Computed values

Task: estimate the r2SCAN result for AlAuHf (space group P-6m2).
Answer: theoretical band-gap energy 0.0 eV

Task: estimate the r2SCAN+rVV10 result for GaK5I6 (space group C2/m).
Answer: mean Bader atomic volume of potassium 22.7 Å3, mean Bader atomic volume of gallium 26.7 Å3 and mean Bader atomic volume of iodine 59.9 Å3

Q: What does r2SCAN+rVV10 give for Tc2AuTlO8 (space group C2/m)?
A: The effective mass of electrons is 2.90 m0.

Task: estimate the r2SCAN result for GaVMn2 (space group P4/mmm).
Answer: 3d-projected local density of states at the Fermi level per eV per manganese atom 0.19, 3d-projected local density of states at the Fermi level per eV per vanadium atom 0.34, 4s-projected local density of states at the Fermi level per eV per gallium atom 0.040 and 4p-projected local density of states at the Fermi level per eV per gallium atom 0.15

Q: What does G0W0@r2SCAN give for tin selenohypodiphosphate (space group P21/c) (r2SCAN+rVV10 optimized structure)?
A: The theoretical band-gap energy is 2.0 eV.
When Sn2P2Se6 (P21/c) is measured, the band gap is 1.73 eV (single crystal).

Task: estimate the HSE06 result for CsRbNpO4 (space group I4mm).
Answer: theoretical smallest direct band-gap energy Eg,dir 3.39 eV

Task: estimate the HSE06 result for the (10-2) facet of NbGaCa4O8 (space group P21/c) (outermost layer Ca, subsurface O, from the bulk band edges).
Answer: surface EA -0.4 eV

Task: estimate the r2SCAN result for Y4PdCu2Zn (space group R-3m).
Answer: bulk modulus B0 77 GPa

Q: What does r2SCAN give for Fe4Te5 (space group P2/c)?
A: The volume per atom is 29 Å^3/atom.

Q: What does r2SCAN give for In3Ag2RuMg3 (space group P-62m)?
A: The worst-axis ρ0λ is 22.2 ×10⁻¹⁶ Ω m².

Q: What does r2SCAN give for La2MgPd3Al4 (space group P-4m2)?
A: The interband ε2 at 0.5 eV is 82, the interband ε2 at 0.75 eV is 50, the interband ε2 at 1 eV is 30, the interband ε2 at 1.25 eV is 23, the interband ε2 at 1.5 eV is 17 and the interband ε2 at 2 eV is 12.

Task: estimate the r2SCAN result for Pd6Si2B (space group P-62m).
Answer: average Bader charge of Pd -0.25 e, average Bader charge of Si 0.69 e and average Bader charge of B 0.10 e

Q: What does TPSS give for AlGaTa2O8 (space group Cm) (remark: doubtful: it includes the strain energy of another functional's geometry)?
A: The E_f is -2.7 eV atom⁻¹.

Q: What does r2SCAN give for MnTaLu2C3 (space group Cm)?
A: The bulk modulus B0 is 132 GPa.

Task: estimate the r2SCAN result for La3AcH8 (space group Pm-3m).
Answer: 5d-projected electron count per La site in the occupied bands 2.0, occupied La 5d band centre relative to EF -2.78 eV, 4f-projected electron count per La site in the occupied bands 0.1, occupied La 4f band centre relative to EF -2.87 eV, 6d-projected electron count per Ac site in the occupied bands 2.0 and occupied Ac 6d band centre relative to EF -2.79 eV

Q: What does r2SCAN give for WAl12 (space group Im-3)?
A: The shortest W–Al distance is 2.71 Å.